Crystal & Space group & System & Method & Result \\
\hline
Co$_{5}$Cu & Cmmm & under biaxial strain of +2.25% in the (100) plane & PBEsol+DMFT & electronic specific-heat coefficient γ 173.70 mJ/(mol K²) \\
AuMnTe$_{4}$ & C2/m & - & r²SCAN+rVV10 & energy above the convex hull 31 meV per atom; cohesive energy E$_{c}$ 3.09 eV atom⁻¹; electronic DOS g(E$_{F}$) 0.38 per eV per atom; band-structure Sommerfeld coefficient γ$_{band}$ 5.40 mJ/(mol K²); ρ$_{calc}$ 7.90 g cm⁻³; formation energy E$_{f}$ calculated with spin–orbit coupling (SOC) -0.208 eV atom⁻¹ \\
Fe$_{4}$MnTa & F-43m & - & r2SCAN & energy above the convex hull 0.0 meV per atom; cohesive energy E$_{c}$ 5.08 eV atom⁻¹; electronic DOS g(E$_{F}$) 0.44 per eV per atom; band-structure Sommerfeld coefficient γ$_{band}$ 6.18 mJ/(mol K²); ρ$_{calc}$ 9.79 g cm⁻³; formation energy E$_{f}$ calculated with spin–orbit coupling (SOC) -0.108 eV atom⁻¹ \\
Zn$_{2}$CuNiLa & Imm2 & - & r2SCAN & energy above the convex hull 88 meV per atom; cohesive energy E$_{c}$ 3.33 eV atom⁻¹; electronic DOS g(E$_{F}$) 0.49 per eV per atom; band-structure Sommerfeld coefficient γ$_{band}$ 5.75 mJ/(mol K²); ρ$_{calc}$ 7.41 g cm⁻³ \\
Al$_{4}$C$_{2}$SSe & I-4 & - & PET-OMAD-S (machine-learned potential) & lowest zone-center optical phonon frequency (negative if imaginary) 157.2 1/cm; average linear thermal expansion coefficient at 300 K 4.813 ×10⁻⁶ K⁻¹; Grüneisen parameter at 300 K 0.792; isobaric heat capacity C$_{p}$ at T = 300 K 151.52 J/(mol K); entropy at 298.15 K 145.60 J/(mol K) \\
Ag$_{3}$Ho$_{2}$CsTe$_{5}$ & Cmcm & - & r²SCAN+rVV10 & constant-volume heat capacity (Cv, 50 K) 164 J/(mol K); constant-volume heat capacity (Cv, 100 K) 235 J/(mol K); constant-volume heat capacity (Cv, 200 K) 264 J/(mol K); constant-volume heat capacity (Cv, 298 K) 270 J/(mol K); constant-volume heat capacity (Cv, 600 K) 273 J/(mol K); constant-volume heat capacity (Cv, 1000 K) 274 J/(mol K) \\
TiSnS3 & Pnma & - & r²SCAN+rVV10 & S$_{vib}$(50 K) 22.0 J/(mol K); S$_{vib}$(100 K) 55.5 J/(mol K); S$_{vib}$(200 K) 115.5 J/(mol K); S$_{vib}$(298 K) 159.0 J/(mol K); S$_{vib}$(600 K) 242.0 J/(mol K); S$_{vib}$(1000 K) 305.0 J/(mol K) \\
Mg3Ni5O8 & R-3m & - & r²SCAN+U & constant-volume heat capacity (Cv, 50 K) 18 J/(mol K); constant-volume heat capacity (Cv, 100 K) 96 J/(mol K); constant-volume heat capacity (Cv, 200 K) 242 J/(mol K); constant-volume heat capacity (Cv, 298 K) 312 J/(mol K); constant-volume heat capacity (Cv, 600 K) 374 J/(mol K); constant-volume heat capacity (Cv, 1000 K) 390 J/(mol K) \\
Zn$_{6}$CuSr & P4/mmm & - & r2SCAN & energy above the convex hull 110 meV per atom; cohesive energy E$_{c}$ 1.94 eV atom⁻¹; electronic DOS g(E$_{F}$) 0.41 per eV per atom; band-structure Sommerfeld coefficient γ$_{band}$ 7.68 mJ/(mol K²); ρ$_{calc}$ 6.22 g cm⁻³ \\
AlAgP$_{2}$Se$_{6}$ & C2 & - & r²SCAN+rVV10 & constant-volume heat capacity (Cv, 50 K) 86 J/(mol K); constant-volume heat capacity (Cv, 100 K) 153 J/(mol K); constant-volume heat capacity (Cv, 200 K) 207 J/(mol K); constant-volume heat capacity (Cv, 298 K) 227 J/(mol K); constant-volume heat capacity (Cv, 600 K) 243 J/(mol K); constant-volume heat capacity (Cv, 1000 K) 247 J/(mol K) \\
VMnLa$_{2}$O$_{6}$ & P2$_{1}$/c & - & r²SCAN+U & constant-volume heat capacity (Cv, 50 K) 36 J/(mol K); constant-volume heat capacity (Cv, 100 K) 94 J/(mol K); constant-volume heat capacity (Cv, 200 K) 171 J/(mol K); constant-volume heat capacity (Cv, 298 K) 206 J/(mol K); constant-volume heat capacity (Cv, 600 K) 237 J/(mol K); constant-volume heat capacity (Cv, 1000 K) 245 J/(mol K) \\
RhHfAs & - & film with its surfaces parallel to the (10-10) planes, ≈11-Å-thick layer with the outermost Hf substituted by Ti, indices in the ordered crystal's lattice basis & PBEsol+DMFT & electronic specific-heat coefficient γ 5.910 mJ/(mol K²) \\